Calculated properties

crystal  space group  functional  result
Zr₃ZnO  Cmcm  r2SCAN  r2SCAN pairing gap variation over the Fermi surface, with spin-orbit correction if any 30 %; defect-free London length λ_L 69.6 nm; ξ_0 (clean limit, r2SCAN + any SOC correction) 249 nm; λ⟨ω²⟩ (r2SCAN, with any SOC correction) 229 meV²; logarithmic average phonon frequency ω_log in r2SCAN, including any spin-orbit correction 17.4 meV
ScZr₄N₄  I4/m  r2SCAN  r2SCAN pairing gap variation over the Fermi surface, with spin-orbit correction if any 87 %; clean-limit London penetration depth (r2SCAN, with any spin-orbit correction) 62 nm; ξ_0 (clean limit, r2SCAN + any SOC correction) 34 nm; λ⟨ω²⟩ (r2SCAN, with any SOC correction) 1258 meV²; logarithmic average phonon frequency ω_log in r2SCAN, including any spin-orbit correction 34.1 meV